Simulation summary

* Zr₂InN in P6₃/mmc, No. 194: PBEsol unit cell volume 136.3 Å³, number of atoms in the cell 8, volume per atom 17.04 Å³
* magnesium silicon nitride (MgSiN₂) in P3m1, No. 156: MACE-MPA-0 (machine-learned potential) unit-cell volume (4 atoms) 44.13 Å³
* chalcopyrite silver gallium sulfide: BEEF-vdW cell volume V 363.7 Å³, number of atoms in the cell 16
* Na4(BH4)3Br in P-42m: r2SCAN+rVV10 unit cell volume 207.8 Å³, number of formula units Z 1
* silica (SiO₂) in I4₁/amd, No. 141: PBEsol volume of the unit cell 103.7 Å³, number of atoms in the cell 12
* Mn₄FeRu₃Ni₄Al₄ in P-43m, No. 215: PBEsol unit-cell volume (Z = 1) 194.2 Å³, volume per atom 12.14 Å³
* Sc₂SnSeS₃ in Cm, No. 8: PBEsol cell volume 331.3 Å³, number of atoms in the cell 14
* LaAu₅ in F-43m, No. 216: OFR2 unit-cell volume 477.1 Å³, number of formula units Z 4
* Hg2Cd2Se2TeS in Cmm2: Stillinger-Weber (force field) unit cell volume 456.5 Å³, number of formula units Z 2, volume per atom 28.53 Å³
* Sn₄AsIBr₄ in Cm, No. 8: PBEsol volume of the conventional unit cell 660.7 Å³, number of formula units Z 2
* thiospinel CuV₂S₄: HSEsol unit-cell volume (56 atoms) 941.9 Å³
* RaAl6Ge2 in I4/mmm: r2SCAN unit cell volume 375.3 Å³, number of formula units Z 2
* MnHfSb₂ in P-3m1, No. 164: SevenNet-0 (machine-learned potential) cell volume V 91.35 Å³, number of atoms in the cell 4
* Pb3SeTe2 in Immm: SevenNet-l3i5 (machine-learned potential) cell volume (Z = 2) 403.2 Å³, volume per atom 33.60 Å³
* Mg₃Te₂Se in Immm, No. 71: LDA conventional cell volume 277.7 Å³, number of atoms in the cell 12, volume per atom 23.14 Å³
* Zr₂NbAl₂ in P4/mbm, No. 127: r2SCAN unit cell volume (10 atoms) 195.9 Å³
* HfAgGa in P-6m2: SCAN+rVV10 volume of the unit cell 51.80 Å³, number of atoms in the cell 3, volume per atom 17.27 Å³
* Rb₄Ce₃ScSe₈ in R-3m, No. 166: r2SCAN+rVV10 cell volume (hexagonal axes) 1512 Å³, number of formula units Z 3
* WMo3 in P4/mmm: PET-OMAD-S (machine-learned potential) conventional cell volume 61.69 Å³, number of formula units Z 1
* MgY2SnO6 in R-3: PBEsol unit-cell volume (hexagonal axes) 374.6 Å³, number of formula units Z 3
* NbPt in P6₃/mmc, No. 194: PBEsol conventional cell volume (Z = 2) 74.48 Å³
* IrRu₄Ni₃ in P2/m, No. 10: LDA unit cell volume 98.06 Å³, number of atoms in the cell 8
* HgCd2Te3 in Imm2: PET-OMAD-S (machine-learned potential) volume of the conventional unit cell 412.6 Å³, number of atoms in the cell 12, volume per atom 34.38 Å³
* Mg₂Se₃S in Pm, No. 6: HSE06 cell volume 142.3 Å³, number of formula units Z 1